Computed values

formula & symmetry & method & spin polarisation of the current, negative for the minority spin [%] & lowest plasma frequency of any direction [eV] & highest plasma frequency of any direction [eV] & resistivity times mean free path [10⁻¹⁶ Ω m²] & resistivity times mean free path, along the best axis [10⁻¹⁶ Ω m²] & resistivity times mean free path, along the worst axis [10⁻¹⁶ Ω m²] \\
\hline
tetragonal LiMgZr & P4/nmm & DFT (r2SCAN) & 0.00 & 2.78 & 4.22 & 18.8 & 15.0 & 37.9 \\